First-principles data

compound & symmetry & functional & result \\
\hline
Na2PdCl6 & R-3 & r²SCAN+rVV10 & convex hull distance ΔE_hull 12 meV atom⁻¹; cohesive energy of the solid 2.93 eV per atom; density 2.95 g/cm³ \\
La2ZrTe5 & Pnma & r²SCAN+rVV10 & convex hull distance ΔE_hull 0.0 meV atom⁻¹; cohesive energy of the solid 4.95 eV per atom; density 6.79 g/cm³; SOC-corrected formation energy -1.574 eV per atom \\